InAl2AsSb2 in Cm / PBEsol / volume of the conventional unit cell (Z = 2) 346.0 Å³
beta-B2O3 in Cmc21 / r2SCAN / conventional cell volume (20 atoms) 149.0 Å³